cassiterite (O2Sn) by LDA → unit cell volume 71.34 Å³, number of formula units Z 2, volume per atom 11.89 Å³
alpha-Sn by MACE-MPA-0 (machine-learned potential) → unit cell volume (8 atoms) 286.4 Å³
Cu4Mg3O10Ta2 [C2/m] by r2SCAN → unit cell volume (Z = 2) 469.3 Å³, volume per atom 12.35 Å³
F6LiRb2Y [Fm-3m] by LDA → unit cell volume 572.0 Å³, number of formula units Z 4
AlCo3Ti2 [Cmmm] by r2SCAN → unit cell volume 152.3 Å³, number of atoms in the cell 12
Fe2TaTi [Fm-3m] by r2SCAN → unit cell volume 219.8 Å³, number of formula units Z 4
BrCl5Cs2Po [I4mm] by r2SCAN → unit cell volume (18 atoms) 621.6 Å³
GeTiZr [I4/mmm] by PBEsol → unit cell volume 210.8 Å³, number of formula units Z 4
Fe3Ir3Nb2Ni3V [P-1] by PBEsol (remark: doubtful) → unit cell volume (Z = 1) 151.9 Å³
Na2TiF6 [P-31m] by SCAN → unit cell volume 114.1 Å³, number of formula units Z 1
BaCu2Sn2 [C2/m] by r2SCAN+rVV10 → unit cell volume (Z = 2) 238.7 Å³
HfO8V3 [Immm] by PBE → unit cell volume (Z = 2) 255.9 Å³, volume per atom 10.66 Å³